At the r2SCAN meta-GGA level, Cr3GaMn2S8 (R-3m, no. 166) shows a phonon contribution to the entropy (T = 50 K) of 21 J/(mol K), a phonon contribution to the entropy (T = 100 K) of 88 J/(mol K), a phonon contribution to the entropy (T = 200 K) of 238 J/(mol K), a phonon contribution to the entropy (T = 298 K) of 354 J/(mol K), a phonon contribution to the entropy (T = 600 K) of 584 J/(mol K) and a phonon contribution to the entropy (T = 1000 K) of 759 J/(mol K).
At the PBEsol+DMFT level, A15 trichromium silicide (Cr3Si) shows a coefficient of the T-linear term in the electronic heat capacity of 8.112 mJ/(mol K²).